Calculated properties

1. tetragonal Ag2HgSiS4 [No. 121], electron trapped by its own lattice distortion: DFT (r2SCAN) (remark: no self-trapped carrier was found) trapping energy 0.00 eV
2. Al2Se3 [Cc], self-trapped hole: r²SCAN+rVV10 trapping energy 0.07 eV, energy level above the valence band maximum 0.41 eV, distortion energy E_dist 0.34 eV
3. monoclinic YSc5N6 [No. 12], self-trapped hole (STH): DFT (r2SCAN) (remark: no self-trapped carrier was found) trapping energy 0.00 eV